ZnNiVO4 (space group Imma) by r²SCAN+U => valence band effective density of states N_v at room temperature 3.5e+20 cm⁻³, splitting between the top valence band and the next same-spin band 0.00 eV, energy separation between the spin-up and spin-down valence-band maxima 1.05 eV
trigonal Tl3CaNi2F9 (space group P-3m1) by r²SCAN+U => 6s-projected electron count per Tl site in the occupied bands 1.9, VBM-referenced center of mass of the occupied Tl 6s partial DOS -2.02 eV, 6p-projected electron count per Tl site in the occupied bands 0.5, VBM-referenced center of mass of the occupied Tl 6p partial DOS -3.23 eV, 3d-projected electron count per Ni site in the occupied bands 8.1, VBM-referenced center of mass of the occupied Ni 3d partial DOS -2.05 eV
cubic MgPdAgGa (space group F-43m) by r2SCAN => elastic stiffness C11 127 GPa, elastic stiffness C12 101 GPa, elastic stiffness C44 59.4 GPa
monoclinic K2CrPuS4 (space group P2/m) by r2SCAN => calculated E_g^SOC 0.00 eV
monoclinic Ba3Ga2Ge4 (space group C2/m) by r2SCAN => principal EFG component V_zz at the Ga site 0.72 ×10²¹ V/m², asymmetry parameter of the electric field gradient at Ga 0.55, abs(C_Q) for Ga 2.96 MHz, highest ν_NQR(Ga) 1.55 MHz
YVIr2Sb2 (space group Pmn21) by r2SCAN => V/N 20.8 Å^3/atom
tetragonal LaInGe2 (space group P42mc) by r2SCAN => abs(C_Q) for In 197 MHz, highest ν_NQR(In) 32.5 MHz
Mo4Ru6CoNi (space group Cm), +1.5% uniaxial strain along [001], other dimensions held by HSE06 => calculated electronic band gap 0.00 eV
rhombohedral CaLa3Rh8 (space group R3m) by r2SCAN => 5d-projected electron count per La site in the occupied bands 2.2, lanthanum 5d band centre (filled states only, Fermi level at zero) -2.50 eV, 4f-projected electron count per La site in the occupied bands 0.2, lanthanum 4f band centre (filled states only, Fermi level at zero) -1.70 eV, 4d-projected electron count per Rh site in the occupied bands 8.3, rhodium 4d band centre (filled states only, Fermi level at zero) -2.23 eV
orthorhombic lithium aluminum selenide (LiAlSe2) (space group Pna21) by r2SCAN => specific heat at constant volume at 298 K 0.461 J/g·K
Mg8In2Sb (space group C2/m) by r2SCAN => imaginary part of the dielectric constant due to interband transitions at 0.5 eV 143, imaginary part of the dielectric constant due to interband transitions at 0.75 eV 86, imaginary part of the dielectric constant due to interband transitions at 1 eV 60, imaginary part of the dielectric constant due to interband transitions at 1.25 eV 40, imaginary part of the dielectric constant due to interband transitions at 1.5 eV 32, imaginary part of the dielectric constant due to interband transitions at 2 eV 20
orthorhombic Y7AuSe5 (space group Cmcm) by r²SCAN+rVV10 => V/N 24.8 Å^3/atom
orthorhombic Cr2SeS2 (space group Immm) by r²SCAN shifted to the HSE06 gap => RI at 589 nm (along a) 4.17, b-axis refractive index at 589 nm 1.70, c-axis refractive index at 589 nm 4.01
bixbyite In2O3 (space group Ia-3), Mg on In's site by PBE0 (remark: the host may rearrange around Mg_In(+1)) => E(0/+) - E_VBM 0.74 eV
orthorhombic CaAu10Al2 (space group Fmmm) by r2SCAN => electronic density of states N(E_F) with SO coupling 0.29 per eV per atom
tetragonal Pd7GaP2Te2 (space group I4/mmm) by r2SCAN => Pd 4d PDOS at E_F (states/eV/Pd atom) 0.13, Ga 4s PDOS at E_F (states/eV/Ga atom) 0.063, Ga 4p PDOS at E_F (states/eV/Ga atom) 0.20, P 3p PDOS at E_F (states/eV/P atom) 0.29, Te 5s PDOS at E_F (states/eV/Te atom) 0.022, Te 5p PDOS at E_F (states/eV/Te atom) 0.54